Calculated properties

Compound & Symmetry & Case & Method & Remark & Result \\
\hline
hexagonal CrPdP & P-62m & (10-10) facet, Cr-terminated, with P beneath & DFT (r2SCAN) & - & E$_{surf}$ 1.35 J m-2 \\
hexagonal La$_{3}$RuIn & P6$_{3}$/mmc & - & DFT (r2SCAN) & - & partial DOS of La 5d states at E$_{F}$ per eV and La atom 0.48; partial DOS of La 4f states at E$_{F}$ per eV and La atom 0.051; partial DOS of Ru 4d states at E$_{F}$ per eV and Ru atom 0.20; partial DOS of In 5s states at E$_{F}$ per eV and In atom 0.009; partial DOS of In 5p states at E$_{F}$ per eV and In atom 0.48 \\
orthorhombic CuTe(001) deposited on tetragonal Cu2ZnGeS4(103) & - & - & r2SCAN+rVV10 & this method failed a lab check: work of separation & ideal work of separation 0.28 J m-2 \\
BaFeSbO6 & P312 & spins alternating (0001) planes & DFT (r2SCAN) & - & largest atomic spin magnetic moment 2.546 μ_B; energy relative to the ferromagnetically initialized state -0.91 meV per Fe atom \\
tetragonal Ca$_{2}$VO$_{4}$ & I-42d & - & r2SCAN+U & - & % change in a per 1% change in cell volume 0.36; percentage change in lattice constant c for a volume change of 1% 0.28 \\
interface of Cd$_{0.1875}$Mg$_{0.8125}$S$_{0.5}$Te$_{0.5}$ with GaPSb (Sb fraction 0.875) on GaP$_{0.125}$Sb$_{0.875}$(110) & - & - & HSE06 with spin–orbit coupling & - & valence band step from GaP$_{0.125}$Sb$_{0.875}$ to Cd$_{0.1875}$Mg$_{0.8125}$S$_{0.5}$Te$_{0.5}$ -1.601 eV; calculated band gap E$_{g}$ of Cd$_{0.1875}$Mg$_{0.8125}$S$_{0.5}$Te$_{0.5}$ 2.552 eV; calculated band gap E$_{g}$ of GaP$_{0.125}$Sb$_{0.875}$ 0.671 eV \\
Al$_{2}$BiSbO$_{8}$ & Cmmm & - & r2SCAN with spin–orbit coupling & - & valence-band spin-splitting energy 0.00 meV; valence-band spin-splitting coefficient α 0.00 eV Å; spin splitting of the conduction band 0.00 meV; conduction-band spin-splitting coefficient α 0.00 eV Å \\
hexagonal BaCu$_{2}$Zn$_{3}$ & P6/mmm & (20-21) facet & r2SCAN+rVV10 & - & E$_{surf}$ 0.94 J m-2 \\